Computed values

At the r2SCAN level, half-Heusler DyPtSb shows a conventional cell volume of 286.3 Å³, a number of atoms in the cell of 12 and a volume per atom of 23.86 Å³.
According to PBEsol, CSi4 (C2/m) has a unit cell volume (Z = 4) of 312.7 Å³ and a volume per atom of 15.64 Å³.
According to PET-MAD-S 1.6 (machine-learned potential), Li2ZrF6 (P-31m) has a cell volume (9 atoms) of 98.62 Å³.
At the PET-OMat-S (machine-learned potential) level, SrGe<sub>2</sub> (P-3m1) shows a cell volume of 77.99 Å³, a number of formula units Z of 1 and a volume per atom of 26.00 Å³.
At the PBE level, Ni3ZnC (Pm-3m) shows a cell volume V (Z = 1) of 53.61 Å³ and a volume per atom of 10.72 Å³.
According to PET-OMat-S (machine-learned potential), c-BN has a unit cell volume (Z = 4) of 47.52 Å³ and a volume per atom of 5.941 Å³.
At the PBEsol level, SrAuSn2Si (I4mm) shows a unit-cell volume of 240.2 Å³ and a number of formula units Z of 2.
According to r2SCAN, TiNi (I4/mmm) has a unit cell volume (Z = 16) of 428.8 Å³.
At the r2SCAN level, Li<sub>3</sub>TaSe<sub>4</sub> (P-43m) shows a volume of the unit cell (8 atoms) of 244.7 Å³ and a volume per atom of 30.59 Å³.
At the PBEsol level, BaAu<sub>2</sub>SnSeO<sub>3</sub> (P1) shows a cell volume of 166.5 Å³ and a number of formula units Z of 1.
At the WC level, CuMnO2 (C2/m) (remark: not the ground state) shows a unit cell volume of 90.35 Å³ and a number of atoms in the cell of 8.
At the r²SCAN0 level, AcP<sub>3</sub>O<sub>9</sub> (C222<sub>1</sub>) shows a unit cell volume (52 atoms) of 764.4 Å³.
At the r2SCAN level, MgIr<sub>4</sub>Al<sub>3</sub> (Im-3m) shows a conventional cell volume (16 atoms) of 218.2 Å³.
According to LDA, ordered Hg<sub>0.5</sub>Mg<sub>0.5</sub>S (R3m) has a unit cell volume (hexagonal axes) of 278.4 Å³ and a number of atoms in the cell of 12.
At the r2SCAN level, Tl<sub>2</sub>WCl<sub>4</sub>Br<sub>2</sub> (C2/m) shows a volume of the unit cell (18 atoms) of 504.5 Å³ and a volume per atom of 28.03 Å³.
At the PET-MAD-S 1.6 (machine-learned potential) level, Pb<sub>2</sub>SeTe (P3m1) shows a cell volume V of 161.9 Å³ and a number of formula units Z of 1.